First-principles data

Crystal	Space group	Functional	Remark	B/G	Longitudinal sound velocity [km/s]	Speed of sound (transverse waves) [km/s]	Mean sound velocity vm [km/s]	ΘD [K]	Glass limit of κ_lat [W/(m K)]
Ta4W3Rh	#47	r2SCAN	metallic, and in good metals electrons carry most of the heat	2.52	4.78	2.44	2.73	319	0.83
Sr2Pd6BP	#166	r2SCAN	metallic, and in good metals electrons carry most of the heat	3.72	4.38	1.95	2.20	250	0.67
CH8N3O3P	P21	r2SCAN+rVV10	-	2.42	4.16	2.14	2.40	345	1.1
Y3GaSe2	#71	r2SCAN	metallic, and in good metals electrons carry most of the heat	1.56	4.91	2.89	3.20	327	0.70
BaYMgNbO6	#1	r2SCAN	-	1.85	6.51	3.65	4.06	517	1.4
Pb2PtO6	#58	r2SCAN	-	2.22	4.23	2.24	2.51	310	0.84
Ca5Si2Bi	#140	r2SCAN	metallic, and in good metals electrons carry most of the heat	1.28	5.02	3.11	3.43	334	0.67
Ag2PTeSe4	#1	r2SCAN+rVV10	metallic, and in good metals electrons carry most of the heat	2.60	2.83	1.43	1.60	163	0.37
KV5S8	#8	r2SCAN	-	1.56	5.79	3.41	3.77	426	1.0
BaAg2Sn3	#191	r2SCAN	metallic, and in good metals electrons carry most of the heat	3.55	3.15	1.42	1.61	159	0.37
Pd4CuGa	#65	r2SCAN	metallic, and in good metals electrons carry most of the heat	3.08	4.78	2.28	2.56	315	0.89
MgAuIn2	#63	r2SCAN	metallic, and in good metals electrons carry most of the heat	3.43	3.38	1.55	1.75	186	0.46
Hf4Mn3Ru	#123	r2SCAN	metallic, and in good metals electrons carry most of the heat	1.94	4.44	2.46	2.74	320	0.81
VPd4Cu	#47	r2SCAN	metallic, and in good metals electrons carry most of the heat	2.90	4.95	2.41	2.70	333	0.93
Nb2TeSe3	#156	r2SCAN+rVV10	metallic, and in good metals electrons carry most of the heat	1.69	3.40	1.96	2.17	225	0.49
Ca3Mg7In4	#12	r2SCAN	metallic, and in good metals electrons carry most of the heat	1.81	4.41	2.49	2.77	278	0.60
Mg5P8	#12	r2SCAN	-	1.38	7.15	4.34	4.80	542	1.3
Y6BiAs2P3	#12	r2SCAN	metallic, and in good metals electrons carry most of the heat	1.48	5.27	3.14	3.48	355	0.76
YbPtSi	#62	r2SCAN	metallic, and in good metals electrons carry most of the heat	2.47	4.01	2.06	2.31	261	0.65
Hf4C2BiTe	P-6m2	r2SCAN	metallic, and in good metals electrons carry most of the heat	1.89	4.43	2.47	2.75	313	0.76
Y8Pt3Se4S	#166	r2SCAN	metallic, and in good metals electrons carry most of the heat	2.14	4.19	2.25	2.51	259	0.58
SrLaO2(O2)	#8	r2SCAN	-	2.51	4.61	2.35	2.64	308	0.80
Mn4Ir7Ge6	#229	r2SCAN	metallic, and in good metals electrons carry most of the heat	2.25	4.91	2.59	2.90	348	0.91
low-temperature clinopyroxene LiVSi2O6	-	r2SCAN+U	-	1.36	7.75	4.72	5.22	714	2.0
Ca2GeS4	#70	r2SCAN+rVV10	-	2.48	5.41	2.77	3.10	317	0.72
NiC4O4·4H2O	#15	r2SCAN+U+rVV10	-	2.91	4.77	2.31	2.60	373	1.2
Eu2Au6Al3	#167	r2SCAN	metallic, and in good metals electrons carry most of the heat	3.20	3.44	1.62	1.82	199	0.50
Y2NiSn4	#38	r2SCAN	metallic, and in good metals electrons carry most of the heat	2.07	4.12	2.24	2.50	258	0.58
Pr2US5	#62	r2SCAN	-	1.88	4.63	2.58	2.88	300	0.67
SrY2Pd3	#123	r2SCAN	metallic, and in good metals electrons carry most of the heat	2.52	3.87	1.97	2.21	232	0.54
FeSO4	Pnma	r2SCAN+U	-	1.91	6.07	3.37	3.75	489	1.4
MnRh2Al8	#71	r2SCAN	metallic, and in good metals electrons carry most of the heat	1.86	6.79	3.80	4.23	513	1.3